Calculated properties

| crystal | symmetry | theory | result |
|---|---|---|---|
| MgHgO2 | R-3m | r2SCAN+rVV10 | unit cell volume (hexagonal axes) 157.7 Å³; number of formula units Z 3 |
| Ca5BiPO2 | Cm | MACE-MPA-0 (machine-learned potential) | unit cell volume (18 atoms) 419.3 Å³ |
| RbNaLi2Se2 | P4mm | r²SCAN | unit cell volume (6 atoms) 148.4 Å³ |
| MoAu2 | P6/mmm | r²SCAN | unit cell volume 51.39 Å³; number of atoms in the cell 3; volume per atom 17.13 Å³ |
| NaLiLa2Se4 | P4/mmm | PET-OMAD-S (machine-learned potential) | unit cell volume (8 atoms) 214.2 Å³ |
| InN | P-6m2 | GGA-PBE | unit cell volume 27.23 Å³; number of formula units Z 1 |
| InGaAl4N4P2 | Cm | HSE | unit cell volume (24 atoms) 344.7 Å³; volume per atom 14.36 Å³ |
| CdZnSeTe | Cc | HSE | unit cell volume 460.9 Å³; number of formula units Z 4 |
| Pb2ZrNbO6 | R3m | HSE | unit cell volume (hexagonal axes, Z = 3) 418.1 Å³ |
| AgGeSiTe4 | C2/c | r2SCAN+rVV10 | unit cell volume 1779 Å³; number of atoms in the cell 56 |
| Na2AsH | I4mm | r²SCAN | unit cell volume 173.0 Å³; number of atoms in the cell 8 |
| InGa3O6 | R3 | GFN1-xTB (tight binding) | unit cell volume (hexagonal axes) 331.9 Å³; number of formula units Z 3; volume per atom 11.06 Å³ |
| Nb2Co3Ni3 | C222 | r2SCAN+rVV10 | unit cell volume (Z = 2) 193.0 Å³ |
| Fe | Fm-3m | GGA-PBEsol | unit cell volume (4 atoms) 39.49 Å³ |
| La2MoO6 | I-42m | WC | unit cell volume 293.5 Å³; number of formula units Z 2 |
| Hf2ZrC2 | C2/m | r²SCAN | unit cell volume (20 atoms) 304.0 Å³ |
| LiIn3P2Te2 | P-4m2 | r²SCAN | unit cell volume 232.6 Å³; number of formula units Z 1 |
| MoH2 | Fm-3m | GGA-PBE | unit cell volume (Z = 4) 85.83 Å³ |
| Ti2Pt2SnSi | P-4m2 | r²SCAN | unit cell volume (6 atoms) 109.8 Å³ |
| cubic germanium telluride | - | RPBE | unit cell volume (Z = 4) 230.7 Å³ |
| Cs2KSc3Hf2S10 | Cm | r2SCAN+rVV10 | unit cell volume 964.4 Å³; number of atoms in the cell 36 |
| CdTi2Se4 | C2/m | r²SCAN | unit cell volume (Z = 2) 308.4 Å³ |
| ScAuIn2 | P4/mmm | r²SCAN | unit cell volume 82.56 Å³; number of formula units Z 1 |
| InGaPAs | Cm | DFT-LDA | unit cell volume 563.2 Å³; number of formula units Z 6 |
| Cu2SnP2Cl2 | Fmm2 | GGA-PBE | unit cell volume (Z = 4) 637.8 Å³ |
| SrRhSn | P4/nmm | r²SCAN | unit cell volume (Z = 2) 155.1 Å³ |
| PtGeSe | Pca21 | GGA-PBE | unit cell volume 228.1 Å³; number of atoms in the cell 12 |
| In3BSbAs3 | Amm2 | GGA-PBEsol | unit cell volume 407.4 Å³; number of atoms in the cell 16 |
| Cs2NaRhF6 | Fm-3m | DFT-LDA | unit cell volume 613.7 Å³; number of formula units Z 4 |
| CuAl2-type Ta2Ni | - | MS-PBEl | unit cell volume (Z = 4) 183.5 Å³ |
| CaHfN2 | R-3m | GGA-PBEsol | unit cell volume (hexagonal axes) 153.1 Å³; number of formula units Z 3 |
| Ta2Nb4C3 | Cm | r²SCAN | unit cell volume (Z = 2) 252.3 Å³; volume per atom 14.02 Å³ |